Formula & Symmetry & Functional & Result \\
\hline
tetragonal Ga₃N₂As & I4̄m2, tetragonal & r2SCAN meta-GGA & unit cell volume (Z = 2) 174.7 Å³ \\
beta-hafnium nitride bromide & - & PET-OMat-S+D3(BJ) (machine-learned potential) & cell volume (hexagonal axes) 328.2 Å³; number of atoms in the cell 18; volume per atom 18.23 Å³ \\
monoclinic Li₂Ba₂In & C2/c, monoclinic & r2SCAN meta-GGA & volume of the conventional unit cell 706.4 Å³; number of atoms in the cell 20 \\
Mg2Sc6O & Fm-3m & DFT-LDA & cell volume (36 atoms) 699.9 Å³ \\